{"formula": "alpha-AlO₂H", "case": "T/K = 600", "xc": "r²SCAN", "ω at 50% κph accumulation (100 nm grains) [1/cm]": 223, "ω at 90% κph accumulation (100 nm grains) [1/cm]": 486}
{"formula": "Li₈GeO₆", "sg": "P6₃cm, hexagonal", "case": "T/K = 600", "xc": "r²SCAN", "ω at 50% κph accumulation (100 nm grains) [1/cm]": 91, "ω at 90% κph accumulation (100 nm grains) [1/cm]": 206}
{"formula": "BaAl2SnS6", "sg": "C2/c", "case": "at 300 K", "xc": "r2SCAN+rVV10", "ω at 50% κph accumulation (100 nm grains) [1/cm]": 48, "ω at 90% κph accumulation (100 nm grains) [1/cm]": 186}
{"formula": "AlNa₃As₂", "sg": "Ibam, orthorhombic", "case": "T/K = 300", "xc": "r²SCAN", "ω at 50% κph accumulation (100 nm grains) [1/cm]": 58, "ω at 90% κph accumulation (100 nm grains) [1/cm]": 278}
{"formula": "BaN₃Cl", "sg": "P2₁/m, monoclinic", "case": "T/K = 300", "xc": "r²SCAN", "ω at 50% κph accumulation (100 nm grains) [1/cm]": 54}
{"formula": "Ga₂BaSe₄", "sg": "I422, tetragonal", "case": "T/K = 600", "xc": "r2SCAN+rVV10", "ω at 50% κph accumulation (100 nm grains) [1/cm]": 52, "ω at 90% κph accumulation (100 nm grains) [1/cm]": 145}
{"formula": "Sr₃SbBO₃", "sg": "P6₃/mmc, hexagonal", "case": "T/K = 600", "xc": "r²SCAN", "ω at 50% κph accumulation (100 nm grains) [1/cm]": 62, "ω at 90% κph accumulation (100 nm grains) [1/cm]": 152}
{"formula": "SnIn₂O₅", "sg": "Cmcm, orthorhombic", "case": "T/K = 300", "xc": "r²SCAN", "ω at 50% κph accumulation (100 nm grains) [1/cm]": 82, "ω at 90% κph accumulation (100 nm grains) [1/cm]": 221}
{"formula": "Ga₄CdP₄S", "sg": "R3m, rhombohedral", "case": "T/K = 600", "xc": "r²SCAN", "ω at 50% κph accumulation (100 nm grains) [1/cm]": 90, "ω at 90% κph accumulation (100 nm grains) [1/cm]": 153}
{"formula": "MgIn₂B₂O₆", "sg": "P1̄, triclinic", "case": "T/K = 300", "xc": "r²SCAN", "ω at 50% κph accumulation (100 nm grains) [1/cm]": 72, "ω at 90% κph accumulation (100 nm grains) [1/cm]": 229}
{"formula": "Ca2Sb2O7", "sg": "Fd-3m", "case": "at 600 K", "xc": "r²SCAN", "ω at 50% κph accumulation (100 nm grains) [1/cm]": 98, "ω at 90% κph accumulation (100 nm grains) [1/cm]": 307}
{"formula": "GaRuMoLi", "sg": "F4̄3m, cubic", "case": "T/K = 300", "xc": "r²SCAN", "ω at 50% κph accumulation (100 nm grains) [1/cm]": 112, "ω at 90% κph accumulation (100 nm grains) [1/cm]": 199}
{"formula": "rock-salt MnTe", "sg": "Fm-3m", "case": "at 300 K", "xc": "r2SCAN+rVV10", "ω at 50% κph accumulation (100 nm grains) [1/cm]": 62, "ω at 90% κph accumulation (100 nm grains) [1/cm]": 105}
{"formula": "CrSbSe3", "sg": "P21/m", "case": "at 300 K", "xc": "r2SCAN+rVV10", "ω at 50% κph accumulation (100 nm grains) [1/cm]": 48, "ω at 90% κph accumulation (100 nm grains) [1/cm]": 111}
{"formula": "Gd₂O₂Te", "sg": "I4/mmm, tetragonal", "case": "T/K = 300", "xc": "r²SCAN", "ω at 50% κph accumulation (100 nm grains) [1/cm]": 99, "ω at 90% κph accumulation (100 nm grains) [1/cm]": 405}
{"formula": "PdPtTeO6", "sg": "P-31c", "case": "at 300 K", "xc": "r²SCAN", "ω at 50% κph accumulation (100 nm grains) [1/cm]": 88, "ω at 90% κph accumulation (100 nm grains) [1/cm]": 175}